First-principles data

At the PBE+D3(BJ) level, B2NP [Amm2] shows a minimum optical phonon frequency ω_min at the Γ point (imaginary modes negative) of 375.2 cm^-1.
According to DFT-r2SCAN, Hg2Cd [P6/mmm] has a ΔHf of 0.02 eV per atom.
At the DFT-r2SCAN level, LiGaSi [F-43m] shows a computed energy gap of 0.37 eV.
According to r²SCAN, averaged at 300 K, IrSbTe [P2_13, No. 198] has an average effective mass of holes of 0.33 mₑ.
According to DFT-PBEsol, YTlSe2 [R-3m, No. 166] has a minimum optical phonon frequency ω_min at the Γ point (imaginary modes negative) of 46.67 cm^-1, an isotropic average of the lattice thermal conductivity tensor at 300 K of 1.581 W/(m K), a phonon thermal conductivity perpendicular to the c-axis at 300 K of 1.727 W/(m K), a lattice thermal conductivity κL along c at 300 K of 1.289 W/(m K) and a mean κ_lat of the monoisotopic crystal at T = 300 K of 1.587 W/(m K).
At the DFT-PBE level, ZrAuGa [P-6m2, No. 187] shows a bulk modulus of 125 GPa.
According to DFT-r2SCAN, Ta3Nb3Au2 [R32, No. 155] has a ρ of 14.25 g/cm^3, a signed distance to the hull of all other phases (positive above) of 36 meV/atom, an energy of cohesion of 6.35 eV per atom and a Fermi-level density of states of 1.39 per eV per atom.
At the DFT-PBE level, YLaSi2O7 [C2, No. 5] shows a computed energy gap of 4.74 eV.
At the DFT-PBEsol level, Ti3O [P-31m, No. 162] shows an Allen–Dynes logarithmic average frequency of 24.5 meV, a London penetration depth λL in the clean limit of 91 nm, a ξ0 (clean limit) of 152 nm, a superconducting gap variation over the Fermi surface of 28 % and a λ × mean-squared phonon energy of 396 meV².
At the DFT-PBE level, NaSrLuCl6 [R3, No. 146] shows a computed direct band gap of 5.57 eV.
At the r²SCAN, of the electrons alone, at long wavelengths level, Ba5Zr5Ge2S19 [P2_1/m, No. 11] shows a refractive index (RI) of 2.796 and a birefringence magnitude of 0.084.
According to r²SCAN+rVV10, LuAcSi [I4/mmm, No. 139] has a V/N of 28.8 Å^3/atom.